compound  space group  functional  remark  result
MnAl6Pb2  P-62m  HSE06 hybrid DFT  doubtful  unit-cell volume 182.5 Å³; number of atoms in the cell 9; volume per atom 20.27 Å³
monoclinic LiAgO<sub>2</sub>  C2/m  DFT (PBEsol)  -  unit-cell volume (Z = 2) 86.00 Å³; volume per atom 10.75 Å³
half-Heusler HfRhAs  F-43m  r2SCAN meta-GGA  -  unit-cell volume 220.9 Å³; number of atoms in the cell 12; volume per atom 18.40 Å³
Zn3CdS4  Pm  r2SCAN meta-GGA  -  unit-cell volume (16 atoms) 334.5 Å³; volume per atom 20.90 Å³
Rh8Co  I4/mmm  SevenNet-0 (machine-learned potential)  not the ground state  unit-cell volume 250.0 Å³; number of atoms in the cell 18; volume per atom 13.89 Å³
rhombohedral SrZrO<sub>3</sub>  R-3c  r2SCAN meta-GGA  -  unit-cell volume (hexagonal axes) 418.4 Å³; number of atoms in the cell 30
rhombohedral ThPb  R-3m  BLYP  -  unit-cell volume (hexagonal axes) 198.2 Å³; number of formula units Z 3
orthorhombic CsO  Immm  DFT (PBEsol)  -  unit-cell volume (8 atoms) 201.1 Å³
TaCoSi  F-43m  r2SCAN meta-GGA  -  unit-cell volume (12 atoms) 175.0 Å³
cubic Cu<sub>2</sub>In  Fd-3m  DFT-LDA  -  unit-cell volume (24 atoms) 339.0 Å³; volume per atom 14.12 Å³
trigonal PbGeTeO<sub>6</sub>  P312  r2SCAN meta-GGA  -  unit-cell volume 123.6 Å³; number of atoms in the cell 9
monoclinic Rb<sub>2</sub>TlInBr<sub>4</sub>  P2/m  r2SCAN+rVV10+SOC  -  unit-cell volume (8 atoms) 302.9 Å³
monoclinic In<sub>3</sub>Ga<sub>2</sub>SbAs<sub>4</sub>  Cm  DFT (PBEsol)  -  unit-cell volume 539.8 Å³; number of atoms in the cell 20; volume per atom 26.99 Å³
orthorhombic Y<sub>2</sub>SSe<sub>2</sub>  Immm  PET-OMAD-S (machine-learned potential)  -  unit-cell volume (10 atoms) 267.2 Å³
tetragonal NbOF<sub>2</sub>  P4/mmm  DFT (PBEsol)  -  unit-cell volume 62.55 Å³; number of formula units Z 1
CuCd2AlSe4  I-42m  r2SCAN meta-GGA  -  unit-cell volume 400.4 Å³; number of atoms in the cell 16; volume per atom 25.02 Å³
Ca2Au3Bi  P6/mmm  r2SCAN meta-GGA  -  unit-cell volume 289.2 Å³; number of formula units Z 2
cubic CoAl  P2<sub>1</sub>3  EAM (force field)  -  unit-cell volume 111.7 Å³; number of atoms in the cell 8
As4Te2S3  P21/m  r2SCAN+D4  -  unit-cell volume 521.3 Å³; number of formula units Z 2; volume per atom 28.96 Å³
CoNbO4  C2/m  r2SCAN meta-GGA  -  unit-cell volume 281.3 Å³; number of formula units Z 4
Sr8Hf3Ge5O24  I4/mmm  r2SCAN meta-GGA  -  unit-cell volume 962.4 Å³; number of atoms in the cell 80
cubic BaF2  Fm-3m  r2SCAN+rVV10  -  unit-cell volume (12 atoms) 233.4 Å³
BaAl2B2O7  R32  r2SCAN meta-GGA  -  unit-cell volume (hexagonal axes) 535.6 Å³; number of formula units Z 3
cubic Ba<sub>2</sub>SnTiO<sub>6</sub>  Fm-3m  DFT (PBEsol)  -  unit-cell volume 530.3 Å³; number of formula units Z 4
tetragonal MgScCuZn  P4<sub>2</sub>/mmc  r2SCAN meta-GGA  -  unit-cell volume (8 atoms) 136.7 Å³
orthorhombic LaNi<sub>3</sub>Rh<sub>2</sub>  Cmmm  r2SCAN meta-GGA  -  unit-cell volume 183.0 Å³; number of formula units Z 2
monoclinic NbCl<sub>4</sub>  C2/m  rev-vdW-DF2  -  unit-cell volume 481.8 Å³; number of atoms in the cell 20
TaWGe  P-62m  r2SCAN-L  -  unit-cell volume (Z = 3) 144.8 Å³; volume per atom 16.09 Å³
Li2ZrN2  P-3m1  r2SCAN+rVV10  -  unit-cell volume 50.20 Å³; number of formula units Z 1
orthorhombic tridymite (SiO<sub>2</sub>)  C222<sub>1</sub>  SevenNet-0 (machine-learned potential)  -  unit-cell volume (Z = 8) 378.9 Å³; volume per atom 15.79 Å³
rhombohedral V<sub>5</sub>Ga<sub>2</sub>C<sub>3</sub>  R-3m  DFT (PBEsol)  -  unit-cell volume (hexagonal axes, 30 atoms) 330.5 Å³
Rh3CuAl4  P4/mmm  r2SCAN meta-GGA  -  unit-cell volume (8 atoms) 105.1 Å³